Computed values

CuInTi₄Se₈ (R3m)
functional: r2SCAN
bulk modulus: 74 GPa

Sr₃CaNi₂W₂O₁₂ (P1)
functional: r²SCAN+U
largest spin moment within a sphere: 1.71 μB

Ca₂LaAlN (P2/m), zinc replacing aluminum, substituted fraction x = 1/6
functional: PBEsol
density of states within about 0.4 eV of the Fermi level: 0.765 states/eV per atom

ScCrO₃ (P2₁3)
functional: r²SCAN+U
calculated band gap: 3.0 eV

NbW₂ (I4/mmm)
functional: r2SCAN
nearest neighbours (W–W): 2.74 Å
nearest neighbours (Nb–W): 2.80 Å

KYMo₂O₈ (Pbcn)
functional: HSE06
calculated least direct gap: 4.99 eV

Hf2AlC MAX phase (P63/mmc)
functional: HSE06
remark: without LO-TO splitting
top optical phonon: 616 cm⁻¹

Y₂Mg₂Fe (I4/mmm)
functional: r2SCAN
mean Bader basin volume (Y): 19.7 Å³
mean Bader basin volume (Mg): 26.8 Å³
mean Bader basin volume (Fe): 27.8 Å³